First-principles data

According to DFT (LDA), tungsten diphosphide (WP₂) (C2/m) has a cell volume V (Z = 4) of 170.6 Å³.
At the DFT-r2SCAN level, NPtTa₃ (Pm3̄m) shows a unit-cell volume of 73.89 Å³ and a number of formula units Z of 1.
At the r2SCAN+U level, FrO₁₈P₆VZn (P1) shows a unit cell volume (Z = 1) of 404.7 Å³.
According to PET-OMat-S (machine-learned potential), HgNa₂O₂ (I4/mmm) has a volume of the conventional unit cell (10 atoms) of 161.3 Å³.